DFT results

Formula, Symmetry, Method, Remark, Result
CsCuO2F4, C2/m, r2SCAN+rVV10, -, net magnetic moment 0.00 μB/formula unit
InSiTe₃, R3̄, rev-vdW-DF2, -, magnetic moment 0.00 μB per formula unit
Ti₁₆N₂₁, C2/m, r2SCAN meta-GGA, -, magnetic moment 0.00 μB per formula unit
Co₂TiSi, Fm3̄m, r2SCAN-L, -, total magnetic moment per formula unit 2.0 μB
Pd₂Rh, I4/mmm, r2SCAN meta-GGA, the magnetic order is undecided, total magnetic moment 0.83 μB/formula unit
BeSiS₃, I4̄2d, r2SCAN+rVV10, -, net moment 0.00 μB/formula unit
NaCsI₂, P4/nmm, HSE06 hybrid DFT, -, net moment 0.00 μB/formula unit
MnMg₃O₄, Pmmm, DFT (PBEsol), -, magnetic moment 0.00 μB/formula unit
Ir₄Rh₆Ge, C2/m, r2SCAN meta-GGA, -, net moment 0.00 μB/formula unit
L10 AlTi, -, SCAN, in its own antiferromagnetic order, total magnetic moment per formula unit 0.00 μB
V₃Mg₂O₅, R3m, r2SCAN+U, -, net moment 0.00 μB per formula unit
Sr₂BN₂Cl, R3̄m, DFT (PBE), -, net moment 0.00 μB/formula unit
CuBa₃, P4/mmm, r2SCAN meta-GGA, -, net moment per formula unit 0.07 μB
PaTh₃O₈, Pm3̄m, r2SCAN meta-GGA, the magnetic order is undecided, net moment 1.00 μB per formula unit
GdRuC2, Cmcm, r2SCAN meta-GGA, -, net magnetic moment per formula unit 6.85 μB
TaFePb₂O₆, P4/mmm, DFT (PBEsol), other calculations of this phase find no net moment, net magnetic moment per formula unit 4.11 μB
MnCr₂Sr₃O₉, P6₃/mmc, r2SCAN meta-GGA, -, magnetic moment 0.00 μB per formula unit
NiKCs₂F₆, Fm3̄m, DFT (PBEsol), -, net moment 1.0 μB/formula unit
Al₅P₃Se₃, Pmm2, r2SCAN+rVV10, -, net moment per formula unit 0.00 μB
Mn₂STe, R3m, DFT (PBEsol), another spin order may be lower, total spin moment 9.71 μB per formula unit
inverse spinel MnCo₂O₄, Imma, r2SCAN+U, the magnetic order is undecided, net moment per formula unit 0.00 μB
TlGeVTe₃, P2₁/m, r2SCAN+rVV10, -, magnetic moment 2.00 μB per formula unit
Pt₃FeCo₄, I4/mmm, AM05, another spin order may be lower, net magnetic moment per formula unit 10.78 μB
Ge₃B₂O₆, R3̄c, r2SCAN+rVV10, -, magnetic moment 0.00 μB per formula unit